Simulation summary

Mg4AgGa3 in Pmma by DFT-r2SCAN => real relative permittivity (n² − k²) at 633 nm -25, Im(ε) at 633 nm 12
Rb2GdIrO6 in Fm-3m by DFT-r2SCAN => real relative permittivity (n² − k²) at 633 nm 8.4, Im(ε) at 633 nm 9.6
NiAsP in Pmn2_1 by DFT-r2SCAN => real relative permittivity (n² − k²) at 633 nm 12, Im(ε) at 633 nm 32
BaAgCd2 in Cmcm by DFT-r2SCAN => real relative permittivity (n² − k²) at 633 nm -5.5, Im(ε) at 633 nm 17
La4RhSe2S in P2/m by r2SCAN+rVV10 => real relative permittivity (n² − k²) at 633 nm 3.4, Im(ε) at 633 nm 6.7
Ag2HgSnSe2S2 in Fmm2 by r2SCAN+rVV10 => real relative permittivity (n² − k²) at 633 nm 7.6, Im(ε) at 633 nm 4.8
Sc2AgAl in Fm-3m by DFT-r2SCAN => real relative permittivity (n² − k²) at 633 nm -0.12, Im(ε) at 633 nm 15
SrMgSb2 in Pnma by r2SCAN+rVV10 => real relative permittivity (n² − k²) at 633 nm 5.2, Im(ε) at 633 nm 8.1
Ca6Ga2N in Fm-3m by DFT-r2SCAN => real relative permittivity (n² − k²) at 633 nm 4.3, Im(ε) at 633 nm 15
TaNbInC in P-6m2 by DFT-r2SCAN => real relative permittivity (n² − k²) at 633 nm 8.7, Im(ε) at 633 nm 16
Nb5Te4 in I4/m by DFT-r2SCAN => real relative permittivity (n² − k²) at 633 nm 3.9, Im(ε) at 633 nm 18
La5As4Te in Immm by r2SCAN+rVV10 => real relative permittivity (n² − k²) at 633 nm 10, Im(ε) at 633 nm 7.9
LaNi3Al2 in P6/mmm by DFT-r2SCAN => real relative permittivity (n² − k²) at 633 nm -3.7, Im(ε) at 633 nm 12
Y8NiSe4S3 in R-3m by DFT-r2SCAN => real relative permittivity (n² − k²) at 633 nm -1.7, Im(ε) at 633 nm 5.9
Au5Al2Sn2 in P-1 by DFT-r2SCAN => real relative permittivity (n² − k²) at 633 nm -16, Im(ε) at 633 nm 21
TiNiCuGa in F-43m by DFT-r2SCAN => real relative permittivity (n² − k²) at 633 nm 6.5, Im(ε) at 633 nm 13